Cs3Tm2BiTe6 (C2/m) was studied in r²SCAN+rVV10 shifted to the HSE06 gap (remark: 4f levels left out), where its absorption threshold for vertical transitions at α = 1 μm⁻¹ equals 2.95 eV, its theoretical absorption onset energy minus bandgap equals 0.37 eV, its absorption threshold for vertical transitions at α = 10 μm⁻¹ equals 3.00 eV, its α_direct at λ = 589 nm equals 0.00 per μm and its ideal solar cell efficiency for a 0.5 μm thick absorber with direct absorption only equals 4.5 %.
Within DFT (r2SCAN), an As-for-Sb substitution (next to 1 Co, 1 Rh and 2 Sb) in rhodium cobalt antimonide RhCo3Sb12 (R-3) (1-in-24 replacement) is found to have a substitutional energy of 0.06 eV.
Within hybrid DFT (HSE06), InMg2SbN4 (Pmn21) is found to have a theoretical band gap Eg of 2.29 eV.
the Ti-Au-Ga compound TiAuGa (F-43m) ((001) plane strained biaxially by -3.6%) was studied in MACE-MPA-0 (machine-learned potential), where its volume equals 18.7 Å³/atom.